{"formula": "NaNiPaSe3", "sg": "Cmcm", "xc": "DFT (r2SCAN)", "density-of-states mass of conduction electrons [m_0]": 26, "conduction-band effective DOS at room temperature [per cm³]": 3.4e+21, "energy separation to the next conduction band [eV]": 0.00, "effective hole mass [m_0]": 2.7, "valence-band density-of-states effective mass [m_0]": 7.1, "effective valence band density of states (300 K) [per cm³]": 4.7e+20}
{"formula": "Rb₃PmTb₂Se₆", "sg": "C2/m, no. 12", "xc": "r2SCAN+rVV10", "density-of-states mass of conduction electrons [m_0]": 1.3, "conduction-band effective DOS at room temperature [per cm³]": 3.8e+19, "energy separation to the next conduction band [eV]": 0.34, "effective hole mass [m_0]": 0.74, "valence-band density-of-states effective mass [m_0]": 1.4, "effective valence band density of states (300 K) [per cm³]": 4.3e+19}
{"formula": "CsNaSeO₄", "sg": "P6₃, no. 173", "xc": "DFT (r2SCAN)", "density-of-states mass of conduction electrons [m_0]": 0.55, "conduction-band effective DOS at room temperature [per cm³]": 1e+19, "energy separation to the next conduction band [eV]": 1.08, "effective hole mass [m_0]": 18, "valence-band density-of-states effective mass [m_0]": 25, "effective valence band density of states (300 K) [per cm³]": 3.2e+21}
{"formula": "Ra2CaCu2HgO6", "sg": "P4/mmm", "xc": "DFT (r2SCAN)", "density-of-states mass of conduction electrons [m_0]": 2.1, "conduction-band effective DOS at room temperature [per cm³]": 7.7e+19, "ΔE to next CB (same spin) [eV]": 0.00, "effective hole mass [m_0]": 0.48, "valence-band density-of-states effective mass [m_0]": 2.7, "effective valence band density of states (300 K) [per cm³]": 1.1e+20}
{"formula": "CaAg2SiS4", "sg": "I222", "xc": "DFT (r2SCAN)", "density-of-states mass of conduction electrons [m_0]": 0.32, "conduction-band effective DOS at room temperature [per cm³]": 4.5e+18, "energy separation to the next conduction band [eV]": 0.85, "effective hole mass [m_0]": 0.42, "valence-band density-of-states effective mass [m_0]": 0.47, "effective valence band density of states (300 K) [per cm³]": 8e+18}
{"formula": "Ba₂CrAmO₆", "sg": "Fm3̄m, no. 225", "xc": "r2SCAN+U", "density-of-states mass of conduction electrons [m_0]": 6.8, "conduction-band effective DOS at room temperature [per cm³]": 4.4e+20, "ΔE to next CB (same spin) [eV]": 0.06, "energy of the opposite-spin conduction band minimum above the CBM [eV]": 1.55, "effective hole mass [m_0]": 2.6, "valence-band density-of-states effective mass [m_0]": 7.2}
{"formula": "Cs₃BaMg₂Br₉", "sg": "P3̄m1, no. 164", "xc": "r2SCAN+rVV10", "density-of-states mass of conduction electrons [m_0]": 0.35, "conduction-band effective DOS at room temperature [per cm³]": 5.2e+18, "energy separation to the next conduction band [eV]": 0.86, "effective hole mass [m_0]": 2.2, "valence-band density-of-states effective mass [m_0]": 7.5, "effective valence band density of states (300 K) [per cm³]": 5.2e+20}
{"formula": "TlAsF4", "sg": "C2", "xc": "DFT (r2SCAN)", "density-of-states mass of conduction electrons [m_0]": 1.4, "conduction-band effective DOS at room temperature [per cm³]": 4.1e+19, "energy separation to the next conduction band [eV]": 0.29, "effective hole mass [m_0]": 3.1, "valence-band density-of-states effective mass [m_0]": 8.3, "effective valence band density of states (300 K) [per cm³]": 6e+20}
{"formula": "CuCm₂(SO₄)₂(TeO₃)₂", "sg": "P1̄, no. 2", "xc": "DFT (r2SCAN)", "density-of-states mass of conduction electrons [m_0]": 18, "conduction-band effective DOS at room temperature [per cm³]": 1.9e+21, "ΔE to next CB (same spin) [eV]": 2.06, "valence-band density-of-states effective mass [m_0]": 20, "effective valence band density of states (300 K) [per cm³]": 2.2e+21, "energy offset ΔE to the next same-spin valence band [eV]": 0.24}
{"formula": "Rb₃Dy₂TmTe₆", "sg": "C2/m, no. 12", "xc": "r2SCAN+rVV10", "density-of-states mass of conduction electrons [m_0]": 1.3, "conduction-band effective DOS at room temperature [per cm³]": 3.8e+19, "energy separation to the next conduction band [eV]": 0.24, "effective hole mass [m_0]": 0.52, "valence-band density-of-states effective mass [m_0]": 1.1, "effective valence band density of states (300 K) [per cm³]": 2.7e+19}
{"formula": "CoAlPaO₆", "sg": "P312, no. 149", "xc": "r2SCAN+U", "density-of-states mass of conduction electrons [m_0]": 14, "conduction-band effective DOS at room temperature [per cm³]": 1.3e+21, "ΔE to next CB (same spin) [eV]": 0.15, "effective hole mass [m_0]": 4.0, "valence-band density-of-states effective mass [m_0]": 6.0, "effective valence band density of states (300 K) [per cm³]": 3.7e+20}
{"formula": "LaUO2I2", "sg": "P4mm", "xc": "r2SCAN+rVV10", "density-of-states mass of conduction electrons [m_0]": 1.6, "conduction-band effective DOS at room temperature [per cm³]": 5e+19, "ΔE to next CB (same spin) [eV]": 0.14, "effective hole mass [m_0]": 18, "valence-band density-of-states effective mass [m_0]": 9.0, "effective valence band density of states (300 K) [per cm³]": 6.8e+20}
{"formula": "NaOsTeO6", "sg": "P312", "xc": "DFT (r2SCAN)", "density-of-states mass of conduction electrons [m_0]": 4.8, "conduction-band effective DOS at room temperature [per cm³]": 2.7e+20, "ΔE to next CB (same spin) [eV]": 0.42, "effective hole mass [m_0]": 3.7, "valence-band density-of-states effective mass [m_0]": 8.2, "effective valence band density of states (300 K) [per cm³]": 5.9e+20}
{"formula": "Cd₄SeS₃", "sg": "Pmn2₁, no. 31", "xc": "r2SCAN+rVV10", "density-of-states mass of conduction electrons [m_0]": 0.14, "conduction-band effective DOS at room temperature [per cm³]": 1.4e+18, "energy separation to the next conduction band [eV]": 1.49, "effective hole mass [m_0]": 1.2, "valence-band density-of-states effective mass [m_0]": 1.7, "effective valence band density of states (300 K) [per cm³]": 5.4e+19}
{"formula": "Rb₂LiCoH₆", "sg": "P3̄m1, no. 164", "xc": "DFT (r2SCAN)", "density-of-states mass of conduction electrons [m_0]": 3.3, "conduction-band effective DOS at room temperature [per cm³]": 1.5e+20, "energy separation to the next conduction band [eV]": 0.26, "valence-band density-of-states effective mass [m_0]": 48, "effective valence band density of states (300 K) [per cm³]": 8.3e+21, "energy separation between the two highest valence bands [eV]": 0.00}
{"formula": "Cs₄US₅", "sg": "I4, no. 79", "xc": "r2SCAN+rVV10", "density-of-states mass of conduction electrons [m_0]": 30, "conduction-band effective DOS at room temperature [per cm³]": 4.1e+21, "energy separation to the next conduction band [eV]": 0.14, "effective hole mass [m_0]": 8.7, "valence-band density-of-states effective mass [m_0]": 7.0, "effective valence band density of states (300 K) [per cm³]": 4.7e+20}
{"formula": "In2SnO5", "sg": "Cmcm", "xc": "DFT (r2SCAN)", "density-of-states mass of conduction electrons [m_0]": 0.23, "conduction-band effective DOS at room temperature [per cm³]": 2.8e+18, "energy separation to the next conduction band [eV]": 2.35, "effective hole mass [m_0]": 1.8, "valence-band density-of-states effective mass [m_0]": 4.8, "effective valence band density of states (300 K) [per cm³]": 2.6e+20}
{"formula": "NiAlW₂O₈", "sg": "P1, no. 1", "xc": "r2SCAN+U", "density-of-states mass of conduction electrons [m_0]": 10, "conduction-band effective DOS at room temperature [per cm³]": 8.5e+20, "ΔE to next CB (same spin) [eV]": 0.01, "effective hole mass [m_0]": 16, "valence-band density-of-states effective mass [m_0]": 14, "effective valence band density of states (300 K) [per cm³]": 1.3e+21}
{"formula": "K₄OsO₅", "sg": "C2, no. 5", "xc": "DFT (r2SCAN)", "density-of-states mass of conduction electrons [m_0]": 14, "conduction-band effective DOS at room temperature [per cm³]": 1.3e+21, "ΔE to next CB (same spin) [eV]": 0.01, "valence-band density-of-states effective mass [m_0]": 23, "effective valence band density of states (300 K) [per cm³]": 2.8e+21, "energy offset ΔE to the next same-spin valence band [eV]": 0.01}
{"formula": "Eu3GdV4O16", "sg": "C222", "xc": "DFT (r2SCAN)", "density-of-states mass of conduction electrons [m_0]": 14, "conduction-band effective DOS at room temperature [per cm³]": 1.3e+21, "ΔE to next CB (same spin) [eV]": 0.00, "energy of the opposite-spin conduction band minimum above the CBM [eV]": 2.60, "effective hole mass [m_0]": 12, "valence-band density-of-states effective mass [m_0]": 9.6}
{"formula": "Ba₈Sb₅Cl", "sg": "I4̄, no. 82", "xc": "r2SCAN+rVV10", "density-of-states mass of conduction electrons [m_0]": 0.68, "conduction-band effective DOS at room temperature [per cm³]": 1.4e+19, "energy separation to the next conduction band [eV]": 0.08, "effective hole mass [m_0]": 0.77, "valence-band density-of-states effective mass [m_0]": 1.6, "effective valence band density of states (300 K) [per cm³]": 4.8e+19}
{"formula": "LiTl2ScCl6", "sg": "Fm-3m", "xc": "r2SCAN+rVV10", "density-of-states mass of conduction electrons [m_0]": 8.8, "conduction-band effective DOS at room temperature [per cm³]": 6.6e+20, "energy separation to the next conduction band [eV]": 0.00, "effective hole mass [m_0]": 1.6, "valence-band density-of-states effective mass [m_0]": 8.2, "effective valence band density of states (300 K) [per cm³]": 5.9e+20}
{"formula": "Li₂Zr(PO₄)₂", "sg": "P3̄, no. 147", "xc": "DFT (r2SCAN)", "density-of-states mass of conduction electrons [m_0]": 22, "conduction-band effective DOS at room temperature [per cm³]": 2.5e+21, "energy separation to the next conduction band [eV]": 0.00, "effective hole mass [m_0]": 6.4, "valence-band density-of-states effective mass [m_0]": 8.7, "effective valence band density of states (300 K) [per cm³]": 6.5e+20}
{"formula": "K₂(O₂)F₂", "sg": "P2₁/c, no. 14", "xc": "DFT (r2SCAN)", "density-of-states mass of conduction electrons [m_0]": 6.3, "conduction-band effective DOS at room temperature [per cm³]": 4e+20, "ΔE to next CB (same spin) [eV]": 0.06, "energy of the opposite-spin conduction band minimum above the CBM [eV]": 4.58, "effective hole mass [m_0]": 5.1, "valence-band density-of-states effective mass [m_0]": 14}